DFT results

With HSE06 + spin-orbit coupling, we obtain for p-type carriers in orthorhombic KCuHfS3 (Cmcm) a S at carrier concentration 1e+18 cm⁻³ and T = 600 K of 592 uV/K, a S at carrier concentration 1e+19 cm⁻³ and T = 600 K of 394 uV/K, a S at carrier concentration 1e+20 cm⁻³ and T = 600 K of 200 uV/K and a S at carrier concentration 1e+21 cm⁻³ and T = 600 K of 64 uV/K.
Calculations on CaRhZnGe2 (I-4m2) with DFT (r2SCAN) yield a free-carrier plasma energy without interband screening of 4.65 eV, a lowest principal unscreened plasma frequency of 4.50 eV, a ħω of the lowest plasmon of 14.87 eV, a fraction of incident sunlight absorbed by an opaque specimen of 44 %, a fraction of daylight transmitted by a 10-nm-thick film of 38 % and a spectral width of the indefinite-permittivity range of 0.00 eV.
With DFT (r2SCAN), we obtain for orthorhombic Ti7Zn2In3 (Fmmm) (remark: metallic, and in good metals electrons carry most of the heat) a ratio of bulk modulus to shear modulus of 2.17, a speed of sound (longitudinal) of 5.12 km s⁻¹, a transverse elastic wave velocity vt of 2.74 km s⁻¹, an average acoustic velocity of 3.06 km s⁻¹, a characteristic Debye temperature Θ of 348 K and a glass limit of κ_lat of 0.86 W/m·K.
Calculations on the (0 0 1) surface plane of monoclinic Mg6Pt5Ag (P2/m) (6.8 Å thick film) with BLYP (remark: doubtful) yield a density of states within about 0.2 eV of the Fermi energy of 0.291 states/eV per atom.
Calculations on LaMg2Sb2 (P-3m1) with PBEsol + spin-orbit coupling yield a resistivity temperature coefficient α at 300 K of 0.35 % per K, a 77 K resistivity of 9.9 μΩ-cm, a 300 K resistivity of a 8 nm line along the most conductive of the three axes of 49 μΩ-cm, a current-weighted carrier mean free path ℓ (300 K) of 5.3 nm, a Drude momentum relaxation time at 300 K of 10 fs and a κe (Wiedemann–Franz, 300 K) of 15 W/m·K.
Calculations on Mn substituting for Al (Mn_{Al}) in beta-Ca3Al2N4 with r2SCAN with HSE06 band edges yield an E(3+/2+) - E_VBM of 0.08 eV, an E_CBM - E(3+/2+) of 3.67 eV, an E(2+/1+) - E_VBM of 1.25 eV, an E_CBM - E(2+/1+) of 2.50 eV, an E(1+/0) - E_VBM of 1.68 eV and an E_CBM - E(1+/0) of 2.06 eV.
Calculations on hexagonal VRuAs (P-62m) with DFT (r2SCAN) yield an arsenic 4p occupation number per atom of 3.6 and a normalized first moment of the occupied As 4p projected density of states about EF of -4.96 eV.
With DFT (r2SCAN), we obtain for orthorhombic TaCuSi (Imma) a DOS(EF) (with SOC) of 0.10 per eV per atom and a cohesive energy per atom with spin-orbit coupling (SOC) of 5.75 eV per atom.
Calculations on orthorhombic CsMgCd3As3 (Pmm2) with r2SCAN+rVV10 shifted to the HSE06 gap yield a theoretical absorption threshold measured from the band-gap energy of 0.08 eV, a direct-transition absorption onset at α = 10 × 10⁴ cm⁻¹ of 2.09 eV, an α at 589 nm (direct transitions only) of 10 per μm and a maximum theoretical PV efficiency for a 0.5-micrometer-thick absorber (direct absorption only) of 30.2 %.
Calculations on cubic IrPt3Si8 (Pm-3m) with DFT (r2SCAN) yield a frequency of the lowest Γ-point optical mode (negative values denote imaginary frequencies) of 106.4 1/cm.
With r2SCAN+U, we obtain for BaFe(AsO4)2 (C2/m) a volume of 14.2 Å^3/atom.
Calculations on rhombohedral Mg2GaSbO6 (R3) with DFT (r2SCAN) yield an elastic constant C15 of 11.9 GPa.